DFT results

cubic Al1 Au2 Zr1 [Fm-3m] by r2SCAN -> states at the Fermi level per eV per atom of its element (Au 5d) 0.064, states at the Fermi level per eV per atom of its element (Zr 4d) 0.61, states at the Fermi level per eV per atom of its element (Al 3p) 0.23
K2NpO4 [I4/mmm] by r2SCAN+rVV10 -> magnetic moment 0.00 μB/atom
monoclinic F8 Li1 Na1 Tl2 [P2/m] by r2SCAN -> energy above hull 34 meV/atom, cohesive energy 3.52 eV/atom, density 6.55 g/cm³, formation energy with spin-orbit coupling -2.345 eV/atom
α-Cu3V2O8 [P-1], (011) surface, ending in Cu over O, from the bulk band edges by r2SCAN -> surface ionization energy 6.67 eV
trigonal Fe1 Ga2 Ni3 [P-3m1] by r2SCAN -> electrons per atom (filled shells, Ga 4p) 2.6, band centre from the Fermi level (filled shells, Ga 4p) -4.39 eV
orthorhombic Ge1 Te4 Ti1 [Cmc21] by r2SCAN+rVV10 -> theoretical least direct gap with spin-orbit coupling 0.33 eV
monoclinic Bi1 S7 Sn4 [Cm], recoil-free γ-ray resonance absorption by tin-119 by r2SCAN+rVV10 -> mean isomer shift against CaSnO3 or SnO2 2.75 mm/s
rhombohedral B6 Ga1 O18 Sr6 Y1 [R-3] by r2SCAN -> formation energy -3.05 eV/atom
monoclinic N5 Ti6 [C2/m], (131) surface plane by r2SCAN -> surface energy 1.64 J/m2
orthorhombic aluminum thiophosphate [P222], CB electrons by r2SCAN + spin-orbit coupling -> Seebeck coefficient at 600 K (doping 1e+18 per cm³) -736 μV/K, Seebeck coefficient at 600 K (doping 1e+19 per cm³) -538 μV/K, Seebeck coefficient at 600 K (doping 1e+20 per cm³) -340 μV/K, Seebeck coefficient at 600 K (doping 1e+21 per cm³) -146 μV/K
melilite-type Ba2MgGe2O7 by r2SCAN -> specific heat at 300 K 0.419 J/(g K)
rhombohedral Mn3 Si1 Ta2 [R-3m] by WC -> magnetic moment 0.45 μB/atom
rhombohedral Ag2 Br6 Ca1 Pb1 [R3] by HSE06 -> volume 31.6 Å³/atom
γ-dicalcium silicate [Pnma], Li on the Ca site, site 4a at 0 0 0 by r2SCAN with HSE06 band edges (remark: further charges may be stable) -> unpaired electrons (charge 0) 1, unpaired electrons (charge -1) 0.00
monoclinic Li1 P2 Se6 V1 [C2] by r2SCAN+rVV10 -> volume 22.8 Å³/atom
Na2BaSnTe4 [I-42m] by r2SCAN+rVV10 -> quadrupole coupling size (Ba) 21.1 MHz, highest NQR line (Ba) 10.6 MHz, field gradient Vzz (Sn) 1.54 ×10²¹ V/m², field gradient's asymmetry (Sn) 0.00, field gradient Vzz (Te) 50.9 ×10²¹ V/m², field gradient's asymmetry (Te) 0.12